With PET-OMAD-S (machine-learned potential), we obtain for InSe in I4/mcm, tetragonal a unit cell volume (16 atoms) of 422.7 Å³.
Calculations on TlAsF6 in R-3, rhombohedral with PET-MAD-S 1.6 (machine-learned potential) yield a volume of the unit cell (hexagonal axes, 24 atoms) of 365.6 Å³ and a volume per atom of 15.23 Å³.
Calculations on Mn2SiTeO7 in Cm, monoclinic with PET-OMat-S (machine-learned potential) yield a unit cell volume of 278.4 Å³ and a number of atoms in the cell of 22.
With HISS, we obtain for CdCuLu in P63/mmc, hexagonal a unit cell volume (Z = 2) of 123.1 Å³.
Calculations on Dy4VFe3Sn7 in Pmm2 with PBE yield a unit cell volume (Z = 1) of 340.2 Å³ and a volume per atom of 22.68 Å³.
With r2SCAN, we obtain for La2MgO4 in Cmce, orthorhombic a unit cell volume (Z = 4) of 383.4 Å³ and a volume per atom of 13.69 Å³.
Calculations on VSi3 in Pm-3n with PBEsol yield a unit cell volume of 105.1 Å³ and a number of formula units Z of 2.
Calculations on Hg2STe in Pmc21, orthorhombic with HSE06 yield a volume of the conventional unit cell of 244.2 Å³ and a number of formula units Z of 2.
With r2SCAN, we obtain for RuHg2Mg2O6 in C2/m, monoclinic a volume of the unit cell (22 atoms) of 298.8 Å³.
Calculations on CoHoC in P42/mmc, tetragonal with r2SCAN yield a unit cell volume of 89.58 Å³, a number of atoms in the cell of 6 and a volume per atom of 14.93 Å³.
Calculations on SnI4 in P2/c with vdW-DF-cx yield a volume of the conventional unit cell (Z = 2) of 372.8 Å³.
With MACE-MPA-0 (machine-learned potential), we obtain for trirutile MgSb2O6 a unit cell volume (Z = 2) of 207.8 Å³ and a volume per atom of 11.54 Å³.